Compound  Space group  Functional  Result
Al1 Ga1 Sb2  I-42d, tetragonal  DFT-HSE06  unit-cell volume 466.1 Å³; number of formula units Z 4
LiNaAl2S4  I-4  DFT-r2SCAN  volume of the unit cell 342.2 Å³; number of formula units Z 2
Ca1 O6 V2  P-31m, trigonal  DFT-PBEsol  unit cell volume 104.6 Å³; number of formula units Z 1; volume per atom 11.63 Å³
CaZrB4  P6/mmm  rev-vdW-DF2  volume of the unit cell (6 atoms) 67.12 Å³